Computed values

r²SCAN run on V5Mo [C2/m] finished: log moment slope with log volume = 10.1, hydrostatic bulk modulus = 155 GPa
r²SCAN run on FeSn2 [I4/mcm] finished: log moment slope with log volume = 1.22, hydrostatic bulk modulus = 79.7 GPa
r2SCAN+rVV10 run on Sr6AlSb2 [P-62m] finished: log moment slope with log volume = 0.26, hydrostatic bulk modulus = 29.1 GPa
r²SCAN run on Sr2Ca4La [P3m1] finished: log moment slope with log volume = 0.01, hydrostatic bulk modulus = 16.6 GPa
r²SCAN run on Al3CuTi2 [R-3m] finished: log moment slope with log volume = 0.83, hydrostatic bulk modulus = 127 GPa
r²SCAN run on AgTi2Zr [P4/mmm] finished: log moment slope with log volume = 11.3, hydrostatic bulk modulus = 88.8 GPa
r²SCAN run on YScIn2 [Pmmm] finished: log moment slope with log volume = 0.41, hydrostatic bulk modulus = 66.0 GPa
r²SCAN run on Mn3WSc2 [C2/m] finished: log moment slope with log volume = 1.74, hydrostatic bulk modulus = 79.3 GPa
r²SCAN run on ZnMg2Sr5 [Pbam] finished: log moment slope with log volume = 1.28, hydrostatic bulk modulus = 17.4 GPa
r²SCAN run on Ga3Y5 [C2/m] finished: log moment slope with log volume = 4.30, hydrostatic bulk modulus = 57.4 GPa
r²SCAN run on Ca2CoNi3Ge4 [P-4m2] finished: log moment slope with log volume = 1.94, hydrostatic bulk modulus = 103 GPa
r²SCAN run on ZnRuNi2 [P4/mmm] finished: log moment slope with log volume = 3.68, hydrostatic bulk modulus = 207 GPa
r²SCAN run on YCa5 [P4/mmm] finished: log moment slope with log volume = 0.06, hydrostatic bulk modulus = 20.4 GPa
r²SCAN run on Cu3O4 [P21/c] finished: log moment slope with log volume = -2.82, hydrostatic bulk modulus = 85.5 GPa
r²SCAN run on Mg4Ni3Pd [R-3m] finished: log moment slope with log volume = 2.83, hydrostatic bulk modulus = 97.8 GPa
r²SCAN run on Ti4Zn3Al [Pmmm] finished: log moment slope with log volume = 0.78, hydrostatic bulk modulus = 115 GPa